{"formula": "orthorhombic InN4PZn2", "sg": "No. 31", "case": "T = 600 K", "xc": "DFT-r2SCAN", "lattice thermal conductivity (a) [W/(m K)]": 14, "lattice thermal conductivity (b) [W/(m K)]": 10, "lattice thermal conductivity (c) [W/(m K)]": 13}